Calculations on CaIn4I2Br4 [P4/mnc] with r2SCAN+rVV10 yield a density of 4.84 g/cm³ and a cohesive energy of 3.00 eV/atom.
Calculations on monoclinic AcNi2Sn2 [P21/m] (no spin) with r²SCAN yield a density of 9.07 g/cm³, a cohesive energy of 4.41 eV/atom and a states at Fermi level of 0.626 per eV per atom.
With r2SCAN+rVV10, we obtain for CdBr2 [P63mc] a density of 5.24 g/cm³, an energy above competing phases of -110 meV/atom and a cohesive energy of 2.48 eV/atom. In experiments on CdBr2 (R-3m), the cohesive energy is 2.25 eV per atom (heats of formation). In experiments on CdBr2 (hexagonal), the density is 5.192 g/cm³.
With r2SCAN+rVV10, we obtain for SrCaS2 [R-3m] a density of 3.19 g/cm³, an energy above competing phases of 13 meV/atom and a cohesive energy of 5.05 eV/atom.
With r²SCAN, we obtain for pseudobrookite-type Sc2TiO5 a density of 3.62 g/cm³ and a cohesive energy of 7.02 eV/atom.
Calculations on Na3AgO2 [Ibam] with PBE yield a density of 3.81 g/cm³, an energy above competing phases of -27 meV/atom and a cohesive energy of 3.04 eV/atom.
Calculations on rhombohedral hydrogen chloride (HCl) [R-3c] with r2SCAN+D4 yield a density of 1.54 g/cm³ and an energy above competing phases of 19 meV/atom. Experimentally, HCl (cubic, Fm-3m) has a density of 1.48 g/cm³ (98.36 K).
With r²SCAN, we obtain for monoclinic Cs3Mn4Fe2Sb6 [C2/m] a density of 5.17 g/cm³, an energy above competing phases of 23 meV/atom, a cohesive energy of 2.98 eV/atom and a states at Fermi level of 0.15 per eV per atom.
Calculations on rhombohedral Li5YS4 [R3m] with r²SCAN yield a density of 2.29 g/cm³, an energy above competing phases of 40 meV/atom and a cohesive energy of 4.10 eV/atom.
Calculations on CaPtAs [I41md] with r²SCAN yield a density of 8.00 g/cm³, a cohesive energy of 4.69 eV/atom and a states at Fermi level of 0.35 per eV per atom.
Calculations on orthorhombic molybdenum diphosphide (MoP2) [Cmc21] with r²SCAN yield a density of 5.92 g/cm³, an energy above competing phases of -21 meV/atom, a cohesive energy of 4.69 eV/atom and a states at Fermi level of 0.17 per eV per atom.
Calculations on monoclinic K2Ag2V2O7 [C2/m] with r2SCAN+U yield a density of 3.94 g/cm³ and an energy above competing phases of 30 meV/atom.
Calculations on LaCuSe2 [P21/c] with PBE yield a density of 6.35 g/cm³, an energy above competing phases of -8 meV/atom and a cohesive energy of 4.58 eV/atom. Measurements on LaCuSe2 (P21/c) find a density of 6.65 g/cm³ (monoclinic, X-ray).
Calculations on Ag2CrO4 [Fd-3m] with r²SCAN yield a density of 6.07 g/cm³, an energy above competing phases of -55 meV/atom and a cohesive energy of 4.10 eV/atom. In the lab, Ag2CrO4 (Pnma) shows a density of 5.625 g/cm³ (298 K).
Calculations on BaPd2Ge2 [I4/mmm] with r²SCAN yield a density of 7.38 g/cm³, a cohesive energy of 4.29 eV/atom and a states at Fermi level of 0.55 per eV per atom.
Calculations on orthorhombic zirconium digermanide (ZrGe2) [Cmcm] with r2SCAN+rVV10 yield a density of 7.24 g/cm³, an energy above competing phases of -58 meV/atom, a cohesive energy of 5.36 eV/atom and a states at Fermi level of 0.26 per eV per atom.